Calculated properties

compound	space group	functional	cell volume per atom [Å³ per atom]
Zr$_{4}$W$_{2}$Ga$_{3}$C$_{3}$	C2/c	r2SCAN	15.2